{"formula": "YCuSi", "sg": "P63/mmc", "xc": "PBEsol with the coupling to phonons", "Sommerfeld coefficient [mJ/(mol K²)]": 4.26}
{"formula": "Li15Mg6Cu15Sb4", "sg": "R-3m", "xc": "PBEsol", "ρ_calc [g/cm3]": 4.49, "D(EF) [per eV per atom]": 0.25}
{"formula": "fcc copper", "case": "uniaxial strain ε = +1% along [111]", "xc": "PBE", "basal-plane ρλ [10⁻¹⁶ Ω m²]": 6.760, "ρ0λ along c [10⁻¹⁶ Ω m²]": 6.798, "energy relative to the unstrained structure [meV atom⁻¹]": 0.673, "longitudinal stress in uniaxial tension (+) or compression (−) [GPa]": 1.889}
{"formula": "Li5Mg2N3", "sg": "R3m", "xc": "r2SCAN", "V/N [Å^3/atom]": 10.3}